First-principles data

C2H5N3O3 [Cc] (at 3 GPa) was studied in HSE06+D3(BJ), where its calculated lowest direct bandgap equals 4.655 eV.